We ran r²SCAN on VLaO4 in I41/a and found that its unit cell volume (24 atoms) is 323.0 Å³. We ran GGA-PBEsol on hexagonal-diamond Ge in P63/mmc and found that its unit-cell volume is 91.87 Å³ and its number of atoms in the cell is 4. We ran GGA-PBE on 3C-SiC and found that its volume of the unit cell (8 atoms) is 84.55 Å³. When Ga4ZnPd3Sr2 in P-4m2 is calculated with HSE, the unit cell volume is 203.7 Å³ and the number of formula units Z is 1. When TiZrPbSrO6 in P4mm is calculated with GGA-PBEsol, the unit cell volume is 131.8 Å³ and the number of formula units Z is 1. We ran MACE-MPA-0 (machine-learned potential) on AuTi3 in P4/mmm and found that its conventional cell volume (Z = 1) is 68.47 Å³. When InBiO2 in P63/mmc is calculated with r2SCAN+rVV10, the unit-cell volume is 132.7 Å³ and the number of atoms in the cell is 8. We ran r²SCAN on Al6Zr3Ge in Cmmm and found that its cell volume V is 361.2 Å³, its number of atoms in the cell is 20 and its volume per atom is 18.06 Å³. We ran GGA-PBEsol on Ta3ZrSi4 in Pmmm and found that its volume of the unit cell (Z = 1) is 127.8 Å³. We ran GGA-PBE on B20 CoSi in P213 and found that its unit cell volume (8 atoms) is 86.75 Å³. We ran GGA-PBE on CrB-type PtTh and found that its volume of the conventional unit cell is 198.7 Å³, its number of atoms in the cell is 8 and its volume per atom is 24.84 Å³. We ran MACE-MPA-0 (machine-learned potential) on In2Ni in I4/mcm and found that its unit cell volume (12 atoms) is 226.7 Å³. When Ga2InScN4 in P2/m is calculated with GGA-PBEsol, the unit cell volume is 84.91 Å³ and the number of atoms in the cell is 8. We ran r2SCAN+rVV10 on HfCs2O3 in Pnma and found that its cell volume is 591.4 Å³ and its number of formula units Z is 4. We ran MS-B86bl on PdBr4 in I41md (remark: doubtful: it relaxed to a cell whose proportions differ from the given one's by over 8%) and found that its volume of the conventional unit cell is 602.3 Å³ and its number of formula units Z is 4. We ran PET-OMat-S (machine-learned potential) on Tl3Cs2Cl5 in C2/m and found that its unit cell volume (Z = 2) is 780.0 Å³ and its volume per atom is 39.00 Å³. When PCl5 in P21/c is calculated with rVV10, the cell volume V is 1295 Å³, the number of formula units Z is 8 and the volume per atom is 26.98 Å³. We ran r²SCAN on LaFeCN in P4/nmm and found that its conventional cell volume (Z = 2) is 97.50 Å³. We ran GGA-PBE on L12 SnPd3 and found that its unit cell volume (Z = 1) is 67.34 Å³. We ran r²SCAN on SnGaYLa in Amm2 and found that its volume of the conventional unit cell is 224.6 Å³, its number of formula units Z is 2 and its volume per atom is 28.07 Å³. When Pd3Te2 in Cmcm is calculated with r2SCAN+rVV10, the unit-cell volume (Z = 4) is 390.6 Å³. We ran GGA-PBEsol on marcasite-type FeP2 in Pnnm and found that its volume of the conventional unit cell (6 atoms) is 73.79 Å³ and its volume per atom is 12.30 Å³. We ran r2SCAN+rVV10 on Na2SbBr5 in C2 and found that its volume of the conventional unit cell is 497.4 Å³ and its number of formula units Z is 2. We ran SCAN+rVV10 on InTi6Ge in P-6m2 and found that its unit cell volume (8 atoms) is 134.3 Å³.